At the PET-OMAD-S (machine-learned potential) level, Tl₂HfCl₂Br₄ [No. 12] shows a unit cell volume of 538.1 Å³ and a number of formula units Z of 2.